{"compound": "rhombohedral C2H3O3PPb", "space_group": "R-3, rhombohedral", "method": "r2SCAN+rVV10 shifted to the HSE06 gap", "direct-transition absorption onset at α = 1 × 10⁴ cm⁻¹ [eV]": 5.25, "calculated absorption onset relative to the band gap [eV]": 0.18, "direct-transition absorption onset at α = 10 × 10⁴ cm⁻¹ [eV]": 5.52, "direct absorption coefficient at 589 nm [per μm]": 0.00, "ideal PCE at 0.5 μm absorber thickness (direct transitions only) [%]": 0.0}
{"compound": "rhombohedral Ba2ThP2N6", "space_group": "R-3m, rhombohedral", "method": "r2SCAN shifted to the HSE06 gap", "direct-transition absorption onset at α = 1 × 10⁴ cm⁻¹ [eV]": 3.81, "calculated absorption onset relative to the band gap [eV]": 1.04, "direct-transition absorption onset at α = 10 × 10⁴ cm⁻¹ [eV]": 4.49, "direct absorption coefficient at 589 nm [per μm]": 0.00, "ideal PCE at 0.5 μm absorber thickness (direct transitions only) [%]": 0.8}
{"compound": "monoclinic Na2Bi(AsO4)(CO3)", "space_group": "P2_1/m, monoclinic", "method": "r2SCAN shifted to the HSE06 gap", "direct-transition absorption onset at α = 1 × 10⁴ cm⁻¹ [eV]": 4.97, "calculated absorption onset relative to the band gap [eV]": 0.10, "direct-transition absorption onset at α = 10 × 10⁴ cm⁻¹ [eV]": 5.05, "direct absorption coefficient at 589 nm [per μm]": 0.00, "ideal PCE at 0.5 μm absorber thickness (direct transitions only) [%]": 0.0}
{"compound": "monoclinic CaBiF5", "space_group": "C2/c, monoclinic", "method": "r2SCAN shifted to the HSE06 gap + spin-orbit coupling", "direct-transition absorption onset at α = 1 × 10⁴ cm⁻¹ [eV]": 4.69, "calculated absorption onset relative to the band gap [eV]": 0.00, "direct-transition absorption onset at α = 10 × 10⁴ cm⁻¹ [eV]": 4.85, "direct absorption coefficient at 589 nm [per μm]": 0.00, "ideal PCE at 0.5 μm absorber thickness (direct transitions only) [%]": 0.0}
{"compound": "orthorhombic GdC6N9", "space_group": "Cmcm, orthorhombic", "method": "r2SCAN shifted to the HSE06 gap", "direct-transition absorption onset at α = 1 × 10⁴ cm⁻¹ [eV]": 4.83, "calculated absorption onset relative to the band gap [eV]": 0.09, "direct-transition absorption onset at α = 10 × 10⁴ cm⁻¹ [eV]": 5.42, "direct absorption coefficient at 589 nm [per μm]": 0.00, "ideal PCE at 0.5 μm absorber thickness (direct transitions only) [%]": 0.0}
{"compound": "monoclinic NaV(HPO4)2", "space_group": "C2/c, monoclinic", "method": "r2SCAN+U shifted to the HSE06 gap", "direct-transition absorption onset at α = 1 × 10⁴ cm⁻¹ [eV]": 3.68, "calculated absorption onset relative to the band gap [eV]": 0.30, "direct-transition absorption onset at α = 10 × 10⁴ cm⁻¹ [eV]": 5.41, "direct absorption coefficient at 589 nm [per μm]": 0.00, "ideal PCE at 0.5 μm absorber thickness (direct transitions only) [%]": 0.2}
{"compound": "tetragonal Mg6NiCoO8", "space_group": "P4/mmm, tetragonal", "method": "r2SCAN+U shifted to the HSE06 gap", "direct-transition absorption onset at α = 1 × 10⁴ cm⁻¹ [eV]": 4.68, "calculated absorption onset relative to the band gap [eV]": 0.23, "direct-transition absorption onset at α = 10 × 10⁴ cm⁻¹ [eV]": 5.60, "direct absorption coefficient at 589 nm [per μm]": 0.00, "ideal PCE at 0.5 μm absorber thickness (direct transitions only) [%]": 0.0}
{"compound": "Sr2GdCu2GaO7", "space_group": "Ima2", "method": "r2SCAN shifted to the HSE06 gap", "direct-transition absorption onset at α = 1 × 10⁴ cm⁻¹ [eV]": 3.40, "calculated absorption onset relative to the band gap [eV]": 0.65, "direct-transition absorption onset at α = 10 × 10⁴ cm⁻¹ [eV]": 3.50, "direct absorption coefficient at 589 nm [per μm]": 0.00, "ideal PCE at 0.5 μm absorber thickness (direct transitions only) [%]": 1.3}
{"compound": "monoclinic Bi2ZnO4", "space_group": "C2/m, monoclinic", "method": "r2SCAN+rVV10 shifted to the HSE06 gap", "direct-transition absorption onset at α = 1 × 10⁴ cm⁻¹ [eV]": 3.52, "calculated absorption onset relative to the band gap [eV]": 0.61, "direct-transition absorption onset at α = 10 × 10⁴ cm⁻¹ [eV]": 4.12, "direct absorption coefficient at 589 nm [per μm]": 0.00, "ideal PCE at 0.5 μm absorber thickness (direct transitions only) [%]": 1.9}
{"compound": "triclinic C15H11NO4S", "space_group": "P-1, triclinic", "method": "r2SCAN+rVV10 shifted to the HSE06 gap", "direct-transition absorption onset at α = 1 × 10⁴ cm⁻¹ [eV]": 3.63, "calculated absorption onset relative to the band gap [eV]": 0.08, "direct-transition absorption onset at α = 10 × 10⁴ cm⁻¹ [eV]": 3.63, "direct absorption coefficient at 589 nm [per μm]": 0.00, "ideal PCE at 0.5 μm absorber thickness (direct transitions only) [%]": 0.8}
{"compound": "alpha-PbO2-type zinc(II) fluoride", "method": "r2SCAN shifted to the HSE06 gap", "direct-transition absorption onset at α = 1 × 10⁴ cm⁻¹ [eV]": 7.18, "calculated absorption onset relative to the band gap [eV]": 0.90, "direct-transition absorption onset at α = 10 × 10⁴ cm⁻¹ [eV]": 7.90, "direct absorption coefficient at 589 nm [per μm]": 0.00, "ideal PCE at 0.5 μm absorber thickness (direct transitions only) [%]": 0.0}
{"compound": "tetragonal Ca2CuO2Br2", "space_group": "I4/mmm, tetragonal", "method": "r2SCAN+rVV10 shifted to the HSE06 gap", "direct-transition absorption onset at α = 1 × 10⁴ cm⁻¹ [eV]": 3.55, "calculated absorption onset relative to the band gap [eV]": 0.53, "direct-transition absorption onset at α = 10 × 10⁴ cm⁻¹ [eV]": 3.65, "direct absorption coefficient at 589 nm [per μm]": 0.00, "ideal PCE at 0.5 μm absorber thickness (direct transitions only) [%]": 0.9}
{"compound": "KBi(NO3)Cl3", "space_group": "P21/c", "method": "r2SCAN shifted to the HSE06 gap", "direct-transition absorption onset at α = 1 × 10⁴ cm⁻¹ [eV]": 4.82, "calculated absorption onset relative to the band gap [eV]": 0.03, "direct-transition absorption onset at α = 10 × 10⁴ cm⁻¹ [eV]": 5.10, "direct absorption coefficient at 589 nm [per μm]": 0.00, "ideal PCE at 0.5 μm absorber thickness (direct transitions only) [%]": 0.0}
{"compound": "monoclinic Rb2Nd2NpS6", "space_group": "C2/m, monoclinic", "method": "r2SCAN+rVV10 shifted to the HSE06 gap", "remark": "4f levels left out", "direct-transition absorption onset at α = 1 × 10⁴ cm⁻¹ [eV]": 3.13, "calculated absorption onset relative to the band gap [eV]": 0.19, "direct-transition absorption onset at α = 10 × 10⁴ cm⁻¹ [eV]": 3.90, "direct absorption coefficient at 589 nm [per μm]": 0.00, "ideal PCE at 0.5 μm absorber thickness (direct transitions only) [%]": 2.3}
{"compound": "C23H16", "space_group": "P-1", "method": "r2SCAN+rVV10 shifted to the HSE06 gap", "direct-transition absorption onset at α = 1 × 10⁴ cm⁻¹ [eV]": 3.54, "calculated absorption onset relative to the band gap [eV]": 0.10, "direct-transition absorption onset at α = 10 × 10⁴ cm⁻¹ [eV]": 3.56, "direct absorption coefficient at 589 nm [per μm]": 0.00, "ideal PCE at 0.5 μm absorber thickness (direct transitions only) [%]": 1.1}
{"compound": "1:2 ordered perovskite barium magnesium tantalum oxide", "method": "r2SCAN shifted to the HSE06 gap", "direct-transition absorption onset at α = 1 × 10⁴ cm⁻¹ [eV]": 5.22, "calculated absorption onset relative to the band gap [eV]": 0.34, "direct-transition absorption onset at α = 10 × 10⁴ cm⁻¹ [eV]": 5.57, "direct absorption coefficient at 589 nm [per μm]": 0.00, "ideal PCE at 0.5 μm absorber thickness (direct transitions only) [%]": 0.0}